First-principles data

Compound, Symmetry, Method, Result
ScGa7P8, F-43m, r2SCANh, magnetic moment 0.00 μB/formula unit
Rb3Y3NpTe8, R-3m, r2SCAN+rVV10, magnetic moment per formula unit 3.0 μB
Sr8Fe2As2S7, C2/m, r2SCAN+rVV10, total spin moment per formula unit 0.00 μB
AcRuSi3, I4mm, DFT (r2SCAN), net moment 0.00 μB per formula unit